Calculated properties

We ran r2SCAN meta-GGA on YRh2GeSi in I4mm and found that its unsigned quadrupole coupling constant (QCC) of Ge is 7.65 MHz, its highest nuclear quadrupole resonance frequency of germanium is 1.28 MHz, its Si-site Vzz is 1.82 ×10²¹ V/m² and its quadrupole asymmetry parameter for silicon is 0.00.